{"compound": "TaCu5", "space_group": "P4/mmm", "method": "OFR2", "ΔE_f [eV atom⁻¹]": 0.07}
{"compound": "BaGaAlO4", "space_group": "C2", "method": "r2SCAN meta-GGA", "K_0 [GPa]": 78}
{"compound": "amorphous Al57Hf43 oxynitride with 50% N", "method": "r2SCAN+rVV10", "remark": "a learned potential made the glass", "high-frequency dielectric constant ε_∞": 4.72, "static dielectric constant ε_0": 17.8}
{"compound": "LaNb3Te3O18", "space_group": "P-3m1", "method": "DFT (PBEsol)", "K_0 [GPa]": 104}
{"compound": "ordered Mg₀.₅Hg₀.₅Se", "space_group": "P2₁/m, monoclinic", "system": "for T = 300 K", "method": "r2SCAN+rVV10", "median mean free path Λ of thermal energy carriers [nm]": 9.3, "median group velocity v_g of the heat carriers [km/s]": 1.5, "median τ of heat-carrying phonons [ps]": 7.3}
{"compound": "SnHgCu₂Se₂S₂", "space_group": "C2, monoclinic", "system": "for T = 300 K", "method": "r2SCAN meta-GGA", "frequency below which phonons contribute 50% of κ_L [cm^-1]": 21, "frequency below which phonons contribute 90% of κ_L [cm^-1]": 71}
{"compound": "MoHf₄N₄", "space_group": "I4/m, tetragonal", "method": "r2SCAN meta-GGA", "K_0 [GPa]": 257}
{"compound": "ZnCdSeS", "space_group": "P3m1, trigonal", "system": "mobile electrons", "method": "r2SCAN+SOC", "Seebeck coefficient at 900 K and a carrier concentration of 1e+18 cm⁻³ [μV/K]": -394, "Seebeck coefficient at 900 K and a carrier concentration of 1e+19 cm⁻³ [μV/K]": -206, "Seebeck coefficient at 900 K and a carrier concentration of 1e+20 cm⁻³ [μV/K]": -72}
{"compound": "α-alumina", "system": "germanium substituting for aluminum", "method": "r2SCAN meta-GGA", "remark": "some electrons of Ge_Al(-3) may be the host's own", "metastable transition level ε(2−/3−) measured from the VBM [eV]": 7.09}
{"compound": "PtAg4Au", "space_group": "C2/m", "method": "r2SCAN meta-GGA", "single-crystal elastic constant C46 [GPa]": -0.2}
{"compound": "SrCdF4", "space_group": "I41/a", "method": "r2SCAN meta-GGA", "calculated band gap E_g [eV]": 5.03}
{"compound": "Ca₃C₃Se", "space_group": "P6̄m2, hexagonal", "method": "r2SCAN meta-GGA", "phonon cutoff frequency [cm^-1]": 1778, "highest zone-centre LO frequency [cm^-1]": 1778, "phonon band centre [cm^-1]": 356, "Θ_D from the first moment of the phonon DOS [K]": 683, "maximum phonon gap [cm^-1]": 499, "vibrational energy at 0 K [meV/atom]": 66.3}
{"compound": "Nb₂Sc₂C₃", "space_group": "C2/m, monoclinic", "method": "r2SCAN meta-GGA", "Sc 3d electron count per atom (filled states)": 1.8, "Nb 4d electron count per atom (filled states)": 3.9, "C 2p electron count per atom (filled states)": 3.3, "centroid of the occupied C 2p PDOS (E_F = 0) [eV]": -3.16}
{"compound": "Zn₃Be₃S₄Te₂", "space_group": "P3m1, trigonal", "system": "(0001) biaxial strain, ε = -0.75%", "method": "HSE06 hybrid DFT", "strain along the (0001) plane normal [%]": 0.355}
{"compound": "C₂H₆N₈O₃Pb", "space_group": "P2₁/c, monoclinic", "method": "r2SCAN+rVV10", "B/G": 3.55, "speed of sound (longitudinal) [km/s]": 3.71, "S-wave velocity V_S [km/s]": 1.68, "mean sound speed [km/s]": 1.89, "Debye temperature θ_D [K]": 259, "κ_ph,min [W/(m·K)]": 0.83}
{"compound": "Lu₃BC₃", "space_group": "Cmcm, orthorhombic", "method": "r2SCAN meta-GGA", "ħΩ_p [eV]": 2.1, "r.m.s. band velocity at the Fermi level [×10⁶ m/s]": 0.46, "total DOS at the Fermi level (both spins) [per eV per atom]": 0.11, "EPC constant λ": 0.20, "electron–phonon transport coupling constant λ_tr": 0.21, "λ_tr-weighted median phonon energy [meV]": 41}